Calculated properties

Be2Nb2O7 (space group P-1)
functional: r2SCAN, harmonic, at constant volume
harmonic heat capacity CV at 298 K (r2SCAN): 185 J/(mol K)

hexagonal strontium digallide (SrGa2) (space group #191)
functional: r2SCAN, harmonic, at constant volume
harmonic heat capacity CV at 298 K (r2SCAN): 72.3 J/(mol K)

Ba2AuScO4 (space group P4/mmm)
functional: r2SCAN, harmonic, at constant volume
harmonic heat capacity CV at 298 K (r2SCAN): 170.4 J/(mol K)

tetragonal Hf3Se2 (hafnium selenide) (space group #139)
functional: r2SCAN+D4, harmonic, at constant volume
harmonic heat capacity CV at 298 K (r2SCAN): 119.5 J/(mol K)

cubic HgCd3S4 (mercury cadmium sulfide) (space group #215)
functional: r2SCAN+rVV10, harmonic, at constant volume
harmonic heat capacity CV at 298 K (r2SCAN): 185.6 J/(mol K)

Ba4B2ON4 (space group Cmce)
functional: r2SCAN, harmonic, at constant volume
harmonic heat capacity CV at 298 K (r2SCAN): 216 J/(mol K)

orthorhombic HgZn3Te4 (mercury zinc telluride) (space group #31)
functional: r2SCAN+rVV10, harmonic, at constant volume
harmonic heat capacity CV at 298 K (r2SCAN): 192.8 J/(mol K)

Hf8C2O (space group C2/m)
functional: r2SCAN, harmonic, at constant volume
harmonic heat capacity CV at 298 K (r2SCAN): 239 J/(mol K)